formula  symmetry  theory  result
Ba2EuMg3Ag3  Amm2  PBE  unit cell volume 538.0 Å³; number of atoms in the cell 18
orthorhombic BiLiO₂  #72  r²SCAN  unit-cell volume (32 atoms) 459.2 Å³; volume per atom 14.35 Å³
cubic Pt₂ZrLi  #225  PW91  volume of the unit cell (Z = 4) 265.6 Å³
cubic SnRu₃B  #221  PBE  conventional cell volume (Z = 1) 70.35 Å³; volume per atom 14.07 Å³
tetragonal Zr₅N₄  #87  r²SCAN  unit cell volume 242.3 Å³; number of formula units Z 2
orthorhombic In₄PtPdNa₂  #38  r²SCAN  unit cell volume 351.7 Å³; number of atoms in the cell 16
In2S3  Cc  PBEsol  cell volume V 508.0 Å³; number of atoms in the cell 20; volume per atom 25.40 Å³
cubic Ru₂TaTi  #225  PBEsol  conventional cell volume (16 atoms) 237.3 Å³
Cr3WB4  Pc  SevenNet-0 (machine-learned potential)  volume of the conventional unit cell 144.1 Å³; number of atoms in the cell 16; volume per atom 9.006 Å³
CaYAg2Sn2  P-3m1  HSE06  unit cell volume 148.5 Å³; number of formula units Z 1
hexagonal CrTaN₂  #174  PBEsol  cell volume V 119.8 Å³; number of atoms in the cell 12; volume per atom 9.984 Å³
L21 CuNi₂Sb  -  MACE-MPA-0 (machine-learned potential)  unit cell volume (Z = 4) 213.6 Å³
rhombohedral FeNi  #166  PBEsol  conventional cell volume (hexagonal axes, 6 atoms) 64.67 Å³
rhombohedral NbSrO₃  #167  AM05  unit cell volume (hexagonal axes) 391.5 Å³; number of atoms in the cell 30; volume per atom 13.05 Å³
cubic Li₈Se₃O  #221  PBE  cell volume V 184.1 Å³; number of atoms in the cell 12
rock salt ScN  -  PBEsol  conventional cell volume 89.47 Å³; number of formula units Z 4; volume per atom 11.18 Å³
cubic Pd₂MnAs  #225  PBEsol  cell volume (Z = 4) 236.4 Å³
orthorhombic Cu₂₁SiGe₂  #71  HSE06  cell volume V (48 atoms) 584.9 Å³
cubic MnS₂  #227  PET-OMat-S (machine-learned potential)  unit-cell volume 882.0 Å³; number of formula units Z 16
orthorhombic BiLaMgBaO₅  #44  r²SCAN  cell volume V 273.5 Å³; number of atoms in the cell 18
monoclinic Ni₃Pt₂Ir₂  #12  r²SCAN  cell volume (14 atoms) 185.4 Å³
tetragonal Pt₄Ru₅  #139  r²SCAN  volume of the unit cell 256.7 Å³; number of atoms in the cell 18
InGa3N4  P-43m  GFN1-xTB (tight binding)  unit cell volume (8 atoms) 110.5 Å³; volume per atom 13.81 Å³
cubic Ga₃InAs₄  #215  r²SCAN  cell volume V (8 atoms) 193.0 Å³